DFT results

formula & symmetry & case & method & result \\
\hline
Bi$_7$La$_3$ & Cmmm & - & r²SCAN+rVV10 & computed band gap with SOC 0.00 eV \\
RuTa$_4$W$_3$ & Pmmm & - & r2SCAN & computed band gap with SOC 0.00 eV \\
Ni$_4$P$_{16}$W & C2/c & - & HSE06 & computed band gap with SOC 0.00 eV \\
Na$_3$PaSe$_6$Y$_2$ & C2/m & - & r²SCAN+rVV10 & computed band gap with SOC 0.00 eV \\
BaPtZn & P63/mmc & - & r2SCAN & computed band gap with SOC 0.00 eV \\
Pd$_3$Sn$_4$Sr$_2$ & Fmmm & - & r2SCAN & computed band gap with SOC 0.00 eV \\
BaCaSn3 & Cmcm & - & r2SCAN & computed band gap with SOC 0.00 eV \\
ScSnH & P-6m2 & - & r2SCAN & computed band gap with SOC 0.00 eV \\
Sc$_{0.25}$Y$_{0.75}$VO$_4$ & I4$_1$/a & statistically disordered mixed crystal & HSE06 & computed band gap with SOC 4.35 eV; computed minimum vertical gap between the valence and conduction bands 4.35 eV; computed bowing constant of the band gap 0.23 eV \\
LiNSn & C2/m & - & HSE06 & computed band gap with SOC 0.00 eV \\
Hf3MnAl3Si2 & P-62m & - & r2SCAN & computed band gap with SOC 0.00 eV \\